Computed values

crystal & space group & system & functional & remark & heat of formation [eV/atom] \\
\hline
AlPS$_{4}$ (aluminum thiophosphate) & No. 12 & - & r2SCAN+rVV10 & - & -0.68 \\
IrMnO$_{3}$ & No. 148 & - & SCAN & not the ground state; doubtful: it includes the strain energy of another functional's geometry & -1.27 \\
AsBa$_{2}$Bi$_{5}$ & No. 8 & - & HSE & doubtful: it includes the strain energy of another functional's geometry & -0.55 \\
Ag$_{2}$SeTe$_{2}$Ti & No. 36 & - & r²SCAN & - & -0.46 \\
spinel ZnGa2O4 & Fd-3m & no spin & HSE & - & -1.89 \\
AlGaIrRu & No. 47 & - & r²SCAN & - & -0.69 \\
Ga$_{3}$Ge$_{2}$O$_{10}$Pr$_{3}$S$_{3}$ & No. 190 & - & r2SCAN0 & - & -2.42 \\
Co$_{3}$ScSi$_{2}$ & No. 12 & - & r²SCAN & - & -0.55 \\
Rh$_{2}$SnTi & No. 139 & - & r²SCAN & - & -0.78 \\
K$_{2}$SSb$_{2}$Se$_{3}$ & No. 1 & - & GAM & - & -0.66 \\
AlGeMg$_{4}$Pt$_{2}$ & No. 187 & - & r²SCAN & - & -0.70 \\
CsBi2VO6 & P-1 & - & r2SCAN+rVV10 & - & -1.95 \\